Simulation summary

- ottemannite Sn2S3: rVV10 formation energy -0.47 eV/atom; vs expt.: formation enthalpy = -63 kcal/mol (298 K)
- cubic MgZrIrIn [F-43m, cubic], Sn_In: HSE (0/+1) defect level above the top of the valence band 1.09 eV, (0/+1) defect level below the bottom of the conduction band 0.01 eV
- monoclinic AgPb(CO3)2 [C2/c, monoclinic]: r²SCAN AFM ordering temperature (TN) 69 K, MFA critical temperature Tc 160 K, Weiss temperature θW -160 K, magnon energy bandwidth 97 meV, speed of the fastest magnons 70 km s⁻¹
- orthorhombic Nb2Ni3 [Immm, orthorhombic], in the Nb2Pt3 lattice: r²SCAN DOS near EF (about ±0.2 eV) 0.913 states/eV per atom
- Cu2InAlSe3S [P1]: r²SCAN effective mass of electrons at an angle of 15° to the crystallographic b axis 0.13 mₑ, electron mass in a direction 18° away from the perpendicular to the b–c plane 0.14 mₑ, effective electron mass at 17° to the ab-plane normal 0.16 mₑ
- trigonal Sc2S3 [P-3m1, trigonal]: r²SCAN+rVV10 mean vibrational wavenumber of the Sc sublattice 213 cm^-1, mean vibrational wavenumber of the S sublattice 242 cm^-1
- Rb2Cu2HfSe4 [P42/mcm]: r²SCAN total magnetic moment per atom 0.00 μ_B/atom
- monoclinic K2NaInI4 [P2/m, monoclinic], [010] axis strained uniaxially by -0.75%: GGA-PBEsol lowest optical-branch frequency at the BZ center (negative for an imaginary mode) 25.77 cm^-1, average high-frequency dielectric constant 3.843, zero-frequency electronic refractive index (directional average) 1.960